DFT results

At the r²SCAN level, tetragonal Co₄ScLuB₄ in No. 123 shows a unit-cell volume of 105.8 Å³ and a number of atoms in the cell of 10.

According to r²SCAN, monoclinic ScLuLa₂O₆ in No. 14 has a unit-cell volume (Z = 2) of 279.6 Å³.

At the r²SCAN level, Hf6NiAl2 in P-62m shows a unit-cell volume (Z = 1) of 174.5 Å³.

At the HSE06 level, monoclinic HgK₂SeTe in No. 11 shows a unit-cell volume of 386.3 Å³ and a number of atoms in the cell of 10.

According to r²SCAN, monoclinic Cr₂AlTl₂Se₆ in No. 12 has a unit-cell volume (Z = 2) of 539.2 Å³.

According to PBEsol, tetragonal AlNiRuTa in No. 99 has a unit-cell volume of 55.03 Å³, a number of atoms in the cell of 4 and a volume per atom of 13.76 Å³.

At the SCAN+rVV10 level, TaNi2Ge3 in P4/mmm shows a unit-cell volume of 83.14 Å³ and a number of formula units Z of 1.

According to r²SCAN, Ta2MnAl3 in R-3m has a unit-cell volume (hexagonal axes, Z = 3) of 274.0 Å³ and a volume per atom of 15.22 Å³.